LiCoBr2F (No. 2) / r2SCAN+U / cell volume V: 204.3 Å³ / number of formula units Z: 2
intermetallic LaTi2PdAu (No. 107) / vdW-DF-cx / cell volume V: 210.1 Å³ / number of atoms in the cell: 10 / volume per atom: 21.01 Å³
niobium titanium silicide (NbTi3Si4) (No. 47) / PET-MAD-S 1.6 (machine-learned potential) / cell volume V: 118.6 Å³ / number of formula units Z: 1 / volume per atom: 14.82 Å³
molybdenum tungsten carbide (MoWC2) (No. 164) / LDA / cell volume V: 40.63 Å³ / number of formula units Z: 1